Simulation summary

Within PBEsol, Sr4As2ClBr (space group P2/m) (+1% biaxial strain in the (100) plane) (remark: without LO-TO splitting) is found to have an ω_max(Γ) of 172 1/cm.
Within PET-MAD-S 1.6+D3(BJ) (machine-learned potential), ordered Mo0.5W0.5Se1.75S0.25 (space group Cm, No. 8) (-1.5% uniaxial strain along [001], other dimensions held) (remark: without LO-TO splitting) is found to have an ω_max(Γ) of 402 1/cm.